Simulation summary

* Cs2LiCr3F12 (R-3m): r²SCAN+U energy above hull 0.0 meV/atom, density 4.05 g/cm³
* CeP2Se6 (P42/m): r²SCAN+rVV10 energy above hull 0.0 meV/atom, cohesive energy 3.78 eV/atom, density 4.42 g/cm³
* CsO₄SrV (P2₁/m, no. 11): DFT (r2SCAN) energy above hull 22 meV/atom, cohesive energy 5.46 eV/atom, density 3.97 g/cm³
* ordered Sr₀.₅Ca₀.₅Zr₀.₅Ti₀.₅O₃ (F-43m, no. 216): DFT (r2SCAN) energy above hull 86 meV/atom, cohesive energy 6.57 eV/atom, density 4.70 g/cm³
* CsSrCrF6 (Imma): r²SCAN+U energy above hull 18 meV/atom, density 4.08 g/cm³
* AsCdNaO₄ (Pnma, no. 62): DFT (r2SCAN) energy above hull 0.0 meV/atom, cohesive energy 3.99 eV/atom, density 4.75 g/cm³
* CaCuS₃Sc (Pnma, no. 62): DFT (r2SCAN) energy above hull 54 meV/atom, cohesive energy 4.91 eV/atom, density 3.52 g/cm³
* NbO₆Sr₂V (I4/m, no. 87): r²SCAN+U energy above hull 0.0 meV/atom, density 5.54 g/cm³
* O₃PdRa (P6₃/mmc, no. 194): DFT (r2SCAN) energy above hull 0.0 meV/atom, cohesive energy 4.42 eV/atom, density 8.10 g/cm³, formation energy with spin-orbit coupling -1.600 eV/atom
* BeI₄K₂ (P2₁/m, no. 11): r²SCAN+rVV10 energy above hull 0.0 meV/atom, cohesive energy 2.91 eV/atom, density 3.74 g/cm³, formation energy with spin-orbit coupling -1.243 eV/atom
* ordered Mg₀.₂Cd₀.₈Se (R3m, no. 160): r²SCAN+rVV10 energy above hull 7 meV/atom, cohesive energy 2.93 eV/atom, density 5.17 g/cm³
* BKP₂Rb₂ (C2/c, no. 15): r²SCAN+rVV10 energy above hull 9 meV/atom, cohesive energy 3.20 eV/atom, density 2.55 g/cm³
* K3NaV2Cl9 (C2/m): r²SCAN+U+rVV10 energy above hull 40 meV/atom, density 2.52 g/cm³
* AlCr₃O₆ (P-3m1, no. 164): r²SCAN+U energy above hull 80 meV/atom, density 4.49 g/cm³
* C₁₈H₁₈S₄ (P2₁/c, no. 14): r²SCAN+rVV10 energy above hull 139 meV/atom, cohesive energy 4.83 eV/atom, density 1.50 g/cm³
* CaTiO(PO4) (C2/c): r²SCAN+U energy above hull 2 meV/atom, density 3.51 g/cm³
* Ca2LaCu2GaO7 (Ima2): r²SCAN+U energy above hull 48 meV/atom, density 5.26 g/cm³
* F₁₂IRb₆ (R-3, no. 148): DFT (r2SCAN) energy above hull 112 meV/atom, cohesive energy 3.18 eV/atom, density 3.07 g/cm³, formation energy with spin-orbit coupling -2.315 eV/atom
* Ba2AcAg5Se6 (C2/m): r²SCAN+rVV10 energy above hull 0.0 meV/atom, cohesive energy 4.09 eV/atom, density 6.79 g/cm³, formation energy with spin-orbit coupling -1.203 eV/atom
* Tl2AtBr (R-3m): r²SCAN+rVV10 energy above hull 28 meV/atom, density 7.31 g/cm³, formation energy with spin-orbit coupling -0.626 eV/atom
* Ca2Nb2O7 (Fd-3m): DFT (r2SCAN) energy above hull 40 meV/atom, cohesive energy 6.52 eV/atom, density 4.42 g/cm³; vs experiment: Ca2Nb2O7 (P21): density = 4.39 g/cm³
* Cs₂Nd₂S₆U (C2/m, no. 12): r²SCAN+rVV10 (remark: 4f levels left out) energy above hull 18 meV/atom, density 4.52 g/cm³, net moment without 4f moments 0.00 μB per formula unit
* Cs₄O₃Zn (P2₁/c, no. 14): r²SCAN+rVV10 energy above hull 0.0 meV/atom, cohesive energy 3.08 eV/atom, density 5.24 g/cm³
* MoO₆Sr₂Ti (P2₁/c, no. 14): r²SCAN+U energy above hull 3 meV/atom, density 5.56 g/cm³